| compound | space group | system | method | result | measured |
|---|---|---|---|---|---|
| scheelite-type rubidium perrhenate (RbReO4) | - | - | r2SCAN | S_vib(50 K) 33.6 J/(mol K); S_vib(100 K) 75.6 J/(mol K); S_vib(200 K) 135.6 J/(mol K); S_vib(298 K) 178.2 J/(mol K); S_vib(600 K) 266.4 J/(mol K); S_vib(1000 K) 337.8 J/(mol K) | standard entropy 167 J/(mol K) (298 K) |
| ZrNbB₄ | P6/mmm | - | r2SCAN | energy above the convex hull 0.0 meV per atom; energy of cohesion 7.06 eV atom⁻¹; N(E_F) 0.23 per eV per atom; γ_bare 3.18 mJ/(mol K²); ρ_calc 6.47 g/cm3 | - |
| Pd₂Ag₉Au | P1̄ | - | r2SCAN | energy above the convex hull 13 meV per atom; energy of cohesion 3.18 eV atom⁻¹; N(E_F) 0.28 per eV per atom; γ_bare 7.9 mJ/(mol K²); ρ_calc 11.35 g/cm3; SOC-corrected formation energy -0.059 eV atom⁻¹ | - |
| FrK₄F₅ | C2/m | - | r2SCAN | S_vib(50 K) 47 J/(mol K); S_vib(100 K) 138 J/(mol K); S_vib(200 K) 279 J/(mol K); S_vib(298 K) 371 J/(mol K); S_vib(600 K) 542 J/(mol K); S_vib(1000 K) 668 J/(mol K) | - |
| D022 MoNi₃ | I4/mmm | - | PBEsol+DMFT | Sommerfeld coefficient γ 10.448 mJ/(mol K²) | - |
| La3MnCo8 | R3m | - | r2SCAN | energy above the convex hull 147 meV per atom; energy of cohesion 4.33 eV atom⁻¹; N(E_F) 0.77 per eV per atom; γ_bare 21.6 mJ/(mol K²); ρ_calc 8.22 g/cm3 | - |
| Ti₂CO | I4₁/amd | (110) surface plane, 4.5 Å slab | PBEsol+DMFT | Sommerfeld coefficient γ 6.224 mJ/(mol K²) | - |
| hafnium(IV) nitride (Hf3N4) | C2/m | - | r2SCAN | lowest zone-centre optic mode frequency (negative when imaginary) 87.24 cm^-1; average linear CTE at 300 K 5.942 ppm/°C; overall Grueneisen parameter (T = 300 K) 1.596; C_p(300 K) 132.23 J/(mol K); S at 298.15 K 141.75 J/(mol K) | - |
| Sr2Ir2Cu | Immm | - | r2SCAN | energy above the convex hull 15 meV per atom; energy of cohesion 4.62 eV atom⁻¹; N(E_F) 0.29 per eV per atom; γ_bare 3.45 mJ/(mol K²); ρ_calc 9.28 g/cm3; SOC-corrected formation energy -0.269 eV atom⁻¹ | - |
| TiNb2Ru4Al | R-3m | - | PBEsol+DMFT | Sommerfeld coefficient γ 7.480 mJ/(mol K²) | - |
| FeCo₅Zn₂B₂ | P4/mbm | - | r2SCAN | energy above the convex hull 141 meV per atom; energy of cohesion 4.40 eV atom⁻¹; N(E_F) 0.45 per eV per atom; γ_bare 10.5 mJ/(mol K²); ρ_calc 8.19 g/cm3 | - |
| PtAu3 | P4/mmm | - | PBEsol | lowest zone-centre optic mode frequency (negative when imaginary) 61.89 cm^-1; average linear CTE at 300 K 12.30 ppm/°C; overall Grueneisen parameter (T = 300 K) 2.943; C_p(300 K) 102.04 J/(mol K); S at 298.15 K 181.96 J/(mol K) | - |
| Al2BP3 | I-4m2 | - | PBEsol | lowest zone-centre optic mode frequency (negative when imaginary) 117.5 cm^-1; average linear CTE at 300 K 3.308 ppm/°C; overall Grueneisen parameter (T = 300 K) 0.545; C_p(300 K) 116.94 J/(mol K); S at 298.15 K 109.98 J/(mol K) | - |
| Ba₄Ta₃VO₁₂ | Im3̄m | - | r2SCAN+U | energy above the convex hull 29 meV per atom; N(E_F) 0.14 per eV per atom; γ_bare 6.8 mJ/(mol K²); ρ_calc 8.10 g/cm3; SOC-corrected formation energy -3.261 eV atom⁻¹ | - |
| NbMoPt6 | P4/mmm | -1% biaxial strain in the (001) plane | PBEsol+DMFT | Sommerfeld coefficient γ 42.264 mJ/(mol K²) | - |
| Sc₃VO | P4/mmm | - | r2SCAN | energy above the convex hull 66 meV per atom; energy of cohesion 5.14 eV atom⁻¹; N(E_F) 0.50 per eV per atom; γ_bare 5.95 mJ/(mol K²); ρ_calc 3.81 g/cm3 | - |